First-principles data

DFT-PBEsol predicts that hexagonal TaP (tantalum phosphide) [P-62m] has a lowest optical phonon at the zone centre (negative if imaginary) of 32.11 cm⁻¹.
DFT-r2SCAN gives rhombohedral La2Rh3Si [R-3m] a unscreened plasma energy of free electrons of 4.47 eV, a least unscreened plasma energy over polarisations of 4.00 eV, a lowest plasmon of 13.20 eV, a sunlight absorbed by an opaque piece of 43 %, a daylight through a 10 nm film of 23 % and a width of hyperbolic range of 0.00 eV.
DFT-r2SCAN predicts that Ta2Zn4N [P2/m] has a volume of 14.2 Å³/atom.
DFT-r2SCAN predicts that cubic AlVO4 (aluminium vanadate) [Fd-3m] has a mean electron effective mass of 2.87 m_e.
DFT-r2SCAN gives rhombohedral Mg2(BO3)F [R-3c] an electrons per atom (filled shells, B 2p) of 1.0, a band centre from the valence band top (filled shells, B 2p) of -3.64 eV, an electrons per atom (filled shells, O 2p) of 5.2, a band centre from the valence band top (filled shells, O 2p) of -2.13 eV, an electrons per atom (filled shells, F 2p) of 5.9 and a band centre from the valence band top (filled shells, F 2p) of -3.00 eV.
r2SCAN+rVV10 gives monoclinic SrSnI4 [C2/m] an energy above hull of 10 meV/atom, a cohesive energy of 3.09 eV/atom, a density of 4.59 g/cm³ and a formation energy with spin-orbit coupling of -1.204 eV/atom.
r2SCAN+rVV10 gives triclinic ReHg8As7P8 [P1] a volume of 23.6 Å³/atom.
DFT-r2SCAN gives rhombohedral Mg2Hf2Pt3 [R-3m] a colour CIELAB (L*) of 81, a colour CIELAB (a*) of -3, a colour CIELAB (b*) of 18 and a colour CIELAB (C*) of 18.
r2SCAN+D3(BJ) predicts that PoCl [C2/m] (+0.75% biaxial strain in the (001) plane) has a lattice constant a of 13.81 Å, a lattice constant b of 4.279 Å, a lattice constant c of 10.32 Å, a density of 6.493 g/cm³, a mean distance to the nearest neighbour of 2.749 Å and a shortest distance from Po to its first shell of neighbours of 2.552 Å.
DFT-r2SCAN predicts that alpha-copper indium diselenide has a formation energy of -0.56 eV/atom. As measured, it has a formation enthalpy of -200 kJ/mol, or -0.52 eV/atom.
r2SCAN+rVV10 and r2SCAN gives CdInAsS [R3m] an elastic constant (C11) of 98.8 GPa, an elastic constant (C12) of 45.2 GPa, an elastic constant (C13) of 39.1 GPa, an elastic constant (C33) of 103 GPa, an elastic constant (C44) of 18.9 GPa and an elastic constant (C14) of -8.7 GPa.
GW (G0W0 from r2SCAN) gives half-Heusler lithium zinc antimonide a computed band gap of 1.54 eV.